{"formula": "RhPr3Te4", "sg": "R3m, #160", "xc": "HSE06", "remark": "4f levels left out", "calculated band gap [eV]": 0.42}
{"formula": "Rb2GeS3", "sg": "C2/m", "xc": "HSE06", "calculated band gap [eV]": 3.44}
{"formula": "Re2NS2Cl11", "sg": "C2/c", "xc": "HSE06", "calculated band gap [eV]": 2.08}
{"formula": "C3H7N3O5", "sg": "C2/c", "xc": "GW (G0W0@r2SCAN)", "calculated band gap [eV]": 8.55}